Ca2MgSi2 (C2/m) by r2SCAN -> Vzz(Mg) -0.54 ×10²¹ V/m², quadrupole asymmetry parameter for magnesium 0.80, Mg NQCC (absolute value) 2.58 MHz, max. NQR freq. (Mg) 0.706 MHz
TbNi2Ge2 (I4/mmm) by r2SCAN -> B0 131 GPa
Ga4BiSb3 (P-43m) by PBEsol -> G 28 GPa, Young's modulus 71 GPa
Gd4Zr3O12 (P-1), at 300 kelvin by r2SCAN -> intragranular κ_lat along the a axis (grain size 100 nm) 3.5 W/m-K, phonon thermal conductivity in the b direction inside one 100 nm grain 4.1 W/m-K, grain-interior phonon thermal conductivity parallel to c at 100 nm grain size 3.3 W/m-K
C6H7Br2NO (P21/c) by r2SCAN+rVV10 -> hull distance 399 meV atom⁻¹, atomization energy per atom 4.36 eV atom⁻¹, mass density 2.17 g/cm^3
Ta3SiN (Cmcm) by r2SCAN -> G 132 GPa, Young's modulus 339 GPa, Poisson coefficient 0.29, mass density 14 g/cm^3, bulk modulus under hydrostatic loading 264 GPa, A^U 0.20
ZrMoO5 (C2/c) by r2SCAN -> me* 1.30 m_e
Pd5Cu5Ag2 (P-1) by r2SCAN -> shortest Cu–Cu distance 2.58 Å, shortest Pd–Cu distance 2.60 Å, shortest Cu–Ag distance 2.66 Å